Simulation summary

We ran DFT (r2SCAN) on Nb2B3 in Cmcm, #63 (remark: without LO-TO splitting) and found that its top zone-centre optical mode is 784 cm⁻¹.
We ran DFT (r2SCAN) on K3Nb3O6(BO3)2 in P31m (remark: without LO-TO splitting) and found that its top zone-centre optical mode is 1325 cm⁻¹.
When Y3AgSiS7 in P63, #173 is calculated with DFT (r2SCAN) (remark: without LO-TO splitting), the top zone-centre optical mode is 558 cm⁻¹.
We ran optPBE-vdW on Mg2LaHgP3 in P63/mmc, #194 (remark: doubtful: differences from other cells or methods may come from unequal k-meshes, smearings or other settings; without LO-TO splitting) and found that its top zone-centre optical mode is 370 cm⁻¹.